Simulation summary

Within r²SCAN+rVV10, a-Zn₀.₆₂W₀.₂Ge₀.₁₈O₁.₅₈ (remark: a learned potential made the glass) is found to have an average Born effective charge of Ge of 3.40 e, an average Born effective charge of O of -1.93 e, an average Born effective charge of W of 5.21 e and an average Born effective charge of Zn of 2.25 e.
Within r²SCAN+rVV10, a-Ti₀.₇₉Ta₀.₂₁O₂.₁ (remark: a learned potential made the glass) is found to have an average Born effective charge of O of -2.68 e, an average Born effective charge of Ta of 6.54 e and an average Born effective charge of Ti of 5.37 e.
Within r²SCAN+rVV10, a-Si₀.₃₉La₀.₃₁Zr₀.₃O₁.₈₅ (remark: a learned potential made the glass) is found to have an average Born effective charge of La of 4.13 e, an average Born effective charge of O of -2.17 e, an average Born effective charge of Si of 3.32 e and an average Born effective charge of Zr of 4.78 e.
a-Sr₀.₃₇Al₀.₃₃Si₀.₃O₁.₄₇ was studied in r²SCAN+rVV10 (remark: a learned potential made the glass), where its average Born effective charge of Al equals 2.53 e, its average Born effective charge of O equals -1.79 e, its average Born effective charge of Si equals 2.99 e and its average Born effective charge of Sr equals 2.41 e.
Within r²SCAN+rVV10, a-Y₀.₃₉Si₀.₃₃Al₀.₂₈O₁.₆₆ (remark: a learned potential made the glass) is found to have an average Born effective charge of Al of 2.73 e, an average Born effective charge of O of -1.96 e, an average Born effective charge of Si of 3.19 e and an average Born effective charge of Y of 3.66 e.
Within r²SCAN+rVV10, amorphous silicon-carbon-nitrogen-hydrogen (53 at.% Si, 30 at.% C, 7 at.% N and 10 at.% H, mass density 2.502 g cm⁻³) (remark: a learned potential made the glass) is found to have an average Born effective charge of C of -2.77 e, an average Born effective charge of H of -0.68 e, an average Born effective charge of N of -3.11 e and an average Born effective charge of Si of 2.08 e.
Within r²SCAN+rVV10, amorphous Sb15Se85 (remark: a learned potential made the glass) is found to have an average Born effective charge of Sb of 2.83 e and an average Born effective charge of Se of -0.49 e.
Within r²SCAN+rVV10, amorphous In41Sn23Ga19W17 oxide (remark: a learned potential made the glass) is found to have an average Born effective charge of Ga of 3.08 e, an average Born effective charge of In of 3.43 e, an average Born effective charge of O of -2.08 e, an average Born effective charge of Sn of 4.15 e and an average Born effective charge of W of 5.57 e.
a-In₀.₃₅Zn₀.₂₆W₀.₂Sn₀.₁₉O₁.₇₇ was studied in r²SCAN+rVV10 (remark: a learned potential made the glass), where its average Born effective charge of In equals 3.44 e, its average Born effective charge of O equals -2.08 e, its average Born effective charge of Sn equals 4.11 e, its average Born effective charge of W equals 5.42 e and its average Born effective charge of Zn equals 2.27 e.